[r²SCAN] Ta3VRu2 in No. 65: nearest-neighbour Ta–V distance = 2.69 Å, nearest-neighbour Ta–Ru distance = 2.71 Å
[LDA] SnGe in No. 51: density of states within about 0.2 eV of the Fermi energy = 0.065 states/eV per atom
[r²SCAN+rVV10] AgAl3As2Te2 in No. 115, at 300 kelvin: median speed of the phonons responsible for heat conduction along the hardest heat-flow direction = 1.7 km s⁻¹, median phonon lifetime (heat-carrying modes, minimum-κ direction) = 46 ps
[r²SCAN] Sc7Ge2Te2 in Imm2: calculated band gap = 0.0 eV
[r²SCAN] NaLiBaSn in No. 216: nearest-neighbour Li–Ba distance = 3.32 Å, nearest-neighbour Na–Ba distance = 3.32 Å, nearest-neighbour Na–Sn distance = 3.32 Å
[r²SCAN] NbRhGe in No. 187: Vzz at the Ge nucleus = 10.7 ×10²¹ V/m², asymmetry parameter of the electric field gradient at Ge = 0.00, Ge quadrupolar coupling magnitude = 50.7 MHz, highest Ge NQR frequency = 8.45 MHz
[r²SCAN] La8CoGa3 in No. 186: Vzz at the Co nucleus = 0.79 ×10²¹ V/m², asymmetry parameter of the electric field gradient at Co = 0.00, Co quadrupolar coupling magnitude = 7.98 MHz, highest Co NQR frequency = 1.71 MHz, Vzz at the Ga nucleus = -1.84 ×10²¹ V/m², asymmetry parameter of the electric field gradient at Ga = 0.51
[r²SCAN] Y2Pt6B in P-3m1: ε″ (interband, 3 eV) = 23, ε″ (interband, 5 eV) = 8.9
[r²SCAN+rVV10] MgPdO3 in No. 148: cell volume per atom = 10 A^3/atom
[r²SCAN] BaMgIn2Ga in No. 119: Vzz at the Ga nucleus = -2.95 ×10²¹ V/m², asymmetry parameter of the electric field gradient at Ga = 0.00, Ga quadrupolar coupling magnitude = 12.2 MHz, highest Ga NQR frequency = 6.09 MHz
[r²SCAN+U+rVV10] CsMgFe2I8 in P1: energy above the hull (EAH) = 68 meV per atom, density = 4.57 g/cc, formation enthalpy with spin-orbit coupling = -0.754 eV/atom
[r²SCAN] TaVGaC in No. 186: average Bader volume per Ta atom = 13.6 Å^3, average Bader volume per V atom = 9.6 Å^3, average Bader volume per Ga atom = 18.2 Å^3, average Bader volume per C atom = 10.8 Å^3
[HSE06 + SOC] AgCd2GaTe4 in I-42m: 600 K intrinsic carrier concentration = 1.1e+14 per cm³, 900 K intrinsic carrier concentration = 1e+16 per cm³
[r²SCAN] La4Rh3Ga in Pmm2: Re εr at 633 nm wavelength = 1.8, ε″(633 nm) = 23
[HSE06 + SOC] CaCdPb in P-62m, electrons: thermopower at 600 K for a doping level of 1e+18 cm⁻³ = -48 uV/K, thermopower at 600 K for a doping level of 1e+19 cm⁻³ = -48 uV/K, thermopower at 600 K for a doping level of 1e+20 cm⁻³ = -46 uV/K, thermopower at 600 K for a doping level of 1e+21 cm⁻³ = -23 uV/K
[r²SCAN] Fe7Ni in No. 229, neutral missing iron atom, 6b site (0, 0.5, 0.5), under Fe-rich conditions: defect formation energy (no ionic relaxation) = 2.34 eV, change in net magnetic moment = -1.6 μB
[DD-RSH-CAM] Ba2OTe in P4/nmm, interstitial H: (+1/-1) defect level above the top of the valence band = 2.81 eV, (+1/-1) defect level below the bottom of the conduction band = 0.39 eV
[r²SCAN] ScHfN2 in No. 123: superconducting gap Δ = 0.12 meV, superconducting gap spread = 130 %, London penetration depth λL = 34 nm, ξ = 1300 nm, electronic heat capacity coefficient renormalised by electron-phonon coupling = 2.7 mJ/(K² mol of formula units), N(EF) for both spins = 0.20 per eV per atom
[r²SCAN] Mn5B6 in No. 65, (131) surface plane, B-terminated, with Mn2B2 beneath: direction-averaged surface stress (tensile positive) = 4.2 N/m
[r²SCAN+D3(BJ)] yttrium orthoniobate in No. 13: formation energy = -3.5 eV/atom
[r²SCAN + SOC] beta-LiRhO2, n-type carriers: largest ratio of power factor to scattering time at 300 K = 24 ×10¹⁰ W/(m K² s), largest ratio of power factor to scattering time at 600 K = 57 ×10¹⁰ W/(m K² s), largest ratio of power factor to scattering time at 900 K = 74 ×10¹⁰ W/(m K² s)
[r²SCAN] Cu2GaBS4 in No. 82: electronic contribution to the dielectric constant = 7.51, ionic dielectric constant = 2.00, refr. index = 2.74, Δn = 0.011, below-gap reflectance = 0.217, optical polarizability = 21.3 Å³ per formula unit
[r²SCAN] LiSrGaN2 in C2/m: Li RMS displacement per axis at 0 K = 0.079 Å, Sr RMS displacement per axis at 0 K = 0.042 Å, Ga RMS displacement per axis at 0 K = 0.037 Å, N RMS displacement per axis at 0 K = 0.057 Å
[r²SCAN] BaPdSn in No. 14, (001) surface plane, Pd-terminated, with BaSn beneath: direction-averaged surface stress (tensile positive) = 0.6 N/m